compound  space group  method  total spin moment [μB/formula unit]
Ga3Ni2Li  P4/mmm  r2SCAN  0.00